## MgZn2Se3 (#71)
DFT (PBEsol) results
unit-cell volume (Z = 2): 228.1 Å³
volume per atom: 19.00 Å³

## ErCo6Ga6 (#71)
DFT (PBE) results
unit-cell volume: 354.4 Å³
number of atoms in the cell: 26
volume per atom: 13.63 Å³